Simulation summary

Compound & Symmetry & Case & Functional & Remark & Result \\
\hline
glassy Si0.61Y0.39O1.381N0.283 & - & - & r2SCAN+rVV10 & a learned potential made the glass & harmonic heat capacity (500 K) 0.705 J/(g K); harmonic heat capacity (600 K) 0.742 J/(g K) \\
2H-MoS2 & P63/mmc, hexagonal & nickel incorporated on the molybdenum sublattice (NiMo), Δμ at the growth limit of lowest defect ΔHf & r2SCAN+rVV10 with HSE06 band edges & - & formation energy with Fermi level at valence band top (charge +2) 3.53 eV; formation energy with Fermi level at valence band top (charge +1) 3.11 eV; formation energy with Fermi level at valence band top (charge 0) 3.14 eV; formation energy with Fermi level at valence band top (charge -1) 3.73 eV; formation energy with Fermi level at valence band top (charge -2) 4.97 eV; formation energy with Fermi level at valence band top (charge -3) 6.87 eV \\
AgAl2CaZn2 & P-3m1, trigonal & - & r2SCAN & - & field gradient Vzz (Ca) -0.21 ×10²¹ V/m²; field gradient's asymmetry (Ca) 0.00; quadrupole coupling size (Ca) 0.205 MHz; highest NQR line (Ca) 0.044 MHz; field gradient Vzz (Ag) 0.46 ×10²¹ V/m²; field gradient's asymmetry (Ag) 0.00 \\
CoNi6Ta & P4/mmm, tetragonal & - & r2SCAN + spin-orbit coupling & - & orbital moments (spins along a, Co) 0.078 μB \\
B4Ga2LaNb3 & P2/c, monoclinic & - & r2SCAN & - & energy above competing phases 43 meV/atom \\
AuPSr(11-20) surface & P63/mmc, hexagonal & slab thickness = 8.6 Å & sX-LDA & - & surface electron affinity 3.2 eV \\
C2H12N6O8S2Zn & I-42d & - & r2SCAN+rVV10 & - & hole mass (in the ab plane) 13 m_e; hole mass (along c) 7.6 m_e \\
CsF7MnZr & Cmcm, orthorhombic & - & r2SCAN+U & - & net magnetic moment 0.0 μB/atom \\
MnN3O6Rb & R3, rhombohedral & - & r2SCAN+U & - & mean Bader basin volume (Rb) 24.0 Å³; mean Bader basin volume (Mn) 10.6 Å³; mean Bader basin volume (N) 8.8 Å³; mean Bader basin volume (O) 13.7 Å³ \\
BBaCaFO3 & Cm, monoclinic & - & r2SCAN & - & strongest infrared line 1222 cm-1; strongest infrared line's intensity 1066 km/mol; total infrared intensity 4320 km/mol; highest polar longitudinal frequency 1324 cm-1 \\
Ag14CuIn & Amm2, orthorhombic & - & r2SCAN & - & volume 17 Å³/atom \\
Al2BiSb & I-42d, tetragonal & antimony-site vacancy (VSb) & r2SCAN+rVV10 with HSE06 band edges & - & zero phonon line (hole capture at charge 0) 0.64 eV; relaxation energy (hole capture at charge 0) 0.40 eV; mean phonon energy (hole capture at charge 0) 8 meV; lower bound on the Huang Rhys factor (hole capture at charge 0) 49.5; classical barrier to nonradiative capture (hole capture at charge 0) 0.04 eV \\